Calculations on a substitutional magnesium impurity at the aluminum site (Mg(Al)) in Al2HfO5 in No. 63 with the study of a defect in DD-RSH-CAM (in r²SCAN's lattice) yield a donor ionisation energy EC − ED calculated with DD-RSH-CAM of 6.16 eV, an EA − E_VBM of the defect (DD-RSH-CAM) of 2.48 eV and a DD-RSH-CAM energy separation between the deepest defect level and the nearer of the VBM and CBM of 2.48 eV.
With the study of a defect in DD-RSH-CAM (with r²SCAN+rVV10's lattice and size correction), we obtain for interstitial As in HgZn3Te4 in Pmn21 a donor ionisation energy EC − ED calculated with DD-RSH-CAM of 1.11 eV, an EA − E_VBM of the defect (DD-RSH-CAM) of 1.11 eV and a DD-RSH-CAM energy separation between the deepest defect level and the nearer of the VBM and CBM of 0.98 eV.